At the r²SCAN with HSE06 band edges level, Ho_Cs in beta-Cs₂I₄O₁₁ (site 4e at 0.37 0.25 0.43) (remark: further charges may be stable) shows a zero-phonon line for electron capture in charge state +1 of 2.26 eV, a lattice relaxation energy for electron capture by the +1 charge state of 1.43 eV, an E_em (radiative e⁻ capture, initial charge +1) of 0.83 eV and a PL band width W(300 K) for electron capture by the +1 state of 0.69 eV. At the r²SCAN with HSE06 band edges level, Fe_Ga in β-gallium sesquioxide (C2/m) (site 4i at 0.34 0 0.19) shows a zero-phonon line for electron capture in charge state +2 of 3.37 eV, a lattice relaxation energy for electron capture by the +2 charge state of 0.62 eV, a mean phonon energy ħω for electron capture at q = +2 of 70 meV, a lower limit of the Huang-Rhys parameter for electron capture at q = +2 of 8.8, a classical electron capture barrier for charge state +2 of 3.04 eV and an E_em (radiative e⁻ capture, initial charge +2) of 2.75 eV. At the r²SCAN with HSE06 band edges level, V_F in La₃Mo₄O₁₆F (P1̄) shows a ZPL energy for hole capture by the 0 charge state of 4.20 eV, a reorganization energy for hole capture by the q = 0 defect of 1.27 eV, a mean energy of the phonons coupled to hole capture by a centre of charge 0 of 72 meV, a lower-bound Huang-Rhys factor for capture of a hole by the defect with charge 0 of 17.7, a classical energy barrier for hole capture by multiphonon emission at charge 0 of 1.68 eV and an emission maximum assuming radiative hole capture by a center of charge 0 of 2.93 eV. According to r²SCAN with HSE06 band edges, Na_Ba in Ba(BF₄)₂ (barium tetrafluoroborate) (C2/m) (remark: further charges may be stable) has a zero-phonon line for electron capture in charge state 0 of 7.46 eV, a lattice relaxation energy for electron capture by the 0 charge state of 4.18 eV, a mean phonon energy ħω for electron capture at q = 0 of 35 meV, a lower limit of the Huang-Rhys parameter for electron capture at q = 0 of 118.5, a classical electron capture barrier for charge state 0 of 0.64 eV and an E_em (radiative e⁻ capture, initial charge 0) of 3.28 eV. According to r²SCAN with HSE06 band edges, K_Ba in Ba(ClO₃)₂·H₂O (C2/c) (remark: further charges may be stable) has a zero-phonon line for electron capture in charge state 0 of 5.33 eV, a lattice relaxation energy for electron capture by the 0 charge state of 1.19 eV, a mean phonon energy ħω for electron capture at q = 0 of 188 meV, a classical electron capture barrier for charge state 0 of 3.60 eV and an E_em (radiative e⁻ capture, initial charge 0) of 4.14 eV. At the r²SCAN with HSE06 band edges level, V_Ba in Ba₃P₆O₆N₈ (P3̄) (site 1a at 0 0 0) (remark: further charges may be stable) shows a zero-phonon line for electron capture in charge state -1 of 5.06 eV, a lattice relaxation energy for electron capture by the -1 charge state of 1.03 eV, a mean phonon energy ħω for electron capture at q = -1 of 87 meV, a lower limit of the Huang-Rhys parameter for electron capture at q = -1 of 11.8, a classical electron capture barrier for charge state -1 of 3.93 eV and an E_em (radiative e⁻ capture, initial charge -1) of 4.03 eV. At the DD-RSH-CAM level, Snᵢ in cubic barium metastannate (Pm3̄m) (remark: further charges may be stable) shows a ZPL energy for hole capture by the +3 charge state of 2.50 eV, a reorganization energy for hole capture by the q = +3 defect of 1.24 eV, a mean energy of the phonons coupled to hole capture by a centre of charge +3 of 56 meV, a classical energy barrier for hole capture by multiphonon emission at charge +3 of 0.32 eV, an emission maximum assuming radiative hole capture by a center of charge +3 of 1.26 eV and a free-to-bound emission linewidth at room temperature (hole capture in charge state +3) of 0.69 eV. According to r²SCAN+rVV10 with HSE06 band edges, F_S in Ga₂TeS₂ (I4₁md) has a zero-phonon line for electron capture in charge state 0 of 1.86 eV and a lattice relaxation energy for electron capture by the 0 charge state of 1.34 eV. According to r²SCAN+rVV10 with HSE06 band edges, As_S in BaS₂ (barium disulfide) (C2/c) has a ZPL energy for hole capture by the -1 charge state of 1.52 eV, a reorganization energy for hole capture by the q = -1 defect of 0.49 eV, a mean energy of the phonons coupled to hole capture by a centre of charge -1 of 23 meV, a lower-bound Huang-Rhys factor for capture of a hole by the defect with charge -1 of 21.8, a classical energy barrier for hole capture by multiphonon emission at charge -1 of 0.53 eV and an emission maximum assuming radiative hole capture by a center of charge -1 of 1.02 eV. At the r²SCAN with HSE06 band edges level, O vacancy in SrWO4 (P4/nbm) shows a ZPL energy for hole capture by the +1 charge state of 2.83 eV, a reorganization energy for hole capture by the q = +1 defect of 1.41 eV, a mean energy of the phonons coupled to hole capture by a centre of charge +1 of 50 meV, a lower-bound Huang-Rhys factor for capture of a hole by the defect with charge +1 of 28.2, a classical energy barrier for hole capture by multiphonon emission at charge +1 of 0.36 eV and an emission maximum assuming radiative hole capture by a center of charge +1 of 1.42 eV. According to DFT-HSE06, Liᵢ in α-divanadium pentoxide (Pmmn) (remark: further charges may be stable) has a ZPL energy for hole capture by the 0 charge state of 2.58 eV, a reorganization energy for hole capture by the q = 0 defect of 0.83 eV, a mean energy of the phonons coupled to hole capture by a centre of charge 0 of 90 meV, a lower-bound Huang-Rhys factor for capture of a hole by the defect with charge 0 of 9.2, a classical energy barrier for hole capture by multiphonon emission at charge 0 of 0.93 eV and an emission maximum assuming radiative hole capture by a center of charge 0 of 1.75 eV. At the r²SCAN with HSE06 band edges level, Cl_N in sinoite (disilicon dinitride oxide) shows a ZPL energy for hole capture by the -1 charge state of 4.09 eV and a free-to-bound emission linewidth at room temperature (hole capture in charge state -1) of 0.75 eV. According to DD-RSH-CAM, Hf_Sr in cubic perovskite strontium titanium trioxide (remark: further charges may be stable; The perfect crystal gains by a distortion that a defect or a carrier set off in another calculation, so it is probably unstable at 0 K, and these numbers are for the undistorted form) has a ZPL energy for hole capture by the +1 charge state of 3.70 eV, a reorganization energy for hole capture by the q = +1 defect of 1.02 eV, a mean energy of the phonons coupled to hole capture by a centre of charge +1 of 94 meV, a lower-bound Huang-Rhys factor for capture of a hole by the defect with charge +1 of 10.8 and an emission maximum assuming radiative hole capture by a center of charge +1 of 2.68 eV. According to r²SCAN+rVV10 with HSE06 band edges, Cs_Sm in CsSmSiS₄ (P2₁2₁2₁) has a zero-phonon line for electron capture in charge state -1 of 2.25 eV, a lattice relaxation energy for electron capture by the -1 charge state of 0.81 eV, a mean phonon energy ħω for electron capture at q = -1 of 32 meV, a lower limit of the Huang-Rhys parameter for electron capture at q = -1 of 25.5, a classical electron capture barrier for charge state -1 of 0.64 eV and an E_em (radiative e⁻ capture, initial charge -1) of 1.44 eV. At the r²SCAN+rVV10 with HSE06 band edges level, Brᵢ in RbTi₂Br₉ (P2/c) shows a ZPL energy for hole capture by the -1 charge state of 2.00 eV, a reorganization energy for hole capture by the q = -1 defect of 0.65 eV, an emission maximum assuming radiative hole capture by a center of charge -1 of 1.35 eV and a free-to-bound emission linewidth at room temperature (hole capture in charge state -1) of 0.44 eV. At the r²SCAN with HSE06 band edges level, Co_Li in Li₃BN₂ (lithium boronitride) (P2₁/c) (site 4e at 0.24 0.21 0.31) shows a ZPL energy for hole capture by the 0 charge state of 2.57 eV, a reorganization energy for hole capture by the q = 0 defect of 1.15 eV, a mean energy of the phonons coupled to hole capture by a centre of charge 0 of 68 meV, a lower-bound Huang-Rhys factor for capture of a hole by the defect with charge 0 of 16.8, a classical energy barrier for hole capture by multiphonon emission at charge 0 of 0.44 eV and an emission maximum assuming radiative hole capture by a center of charge 0 of 1.42 eV.